Calculated properties

niobium diselenide, atomically thin sheet
functional: PBE+D3(BJ)
electronic DOS in a window of about ±0.2 eV centered on the Fermi energy: 0.885 states/eV per atom